First-principles data

## BaP₃Pt₂ (space group P2₁/c)
r2SCAN meta-GGA results
shortest P–P bond length: 2.21 Å
shortest Pt–P distance: 2.31 Å
shortest Ba–P distance: 3.14 Å

## C₁₇H₁₉IN₂O (space group P-1)
r2SCAN+rVV10 results
shortest C–H distance: 1.08 Å
shortest C–O distance: 1.24 Å
shortest C–N distance: 1.35 Å
shortest C–C bond length: 1.37 Å
shortest C–I distance: 2.11 Å

## Y2Rh5AgGe2 (space group P4/mbm)
r2SCAN meta-GGA results
shortest Rh–Ge distance: 2.45 Å
shortest Y–Ge distance: 2.77 Å
shortest Rh–Ag distance: 2.80 Å

## AsF₆Na₃ (space group P2₁/c)
r2SCAN meta-GGA results
shortest As–F distance: 2.04 Å
shortest Na–F distance: 2.21 Å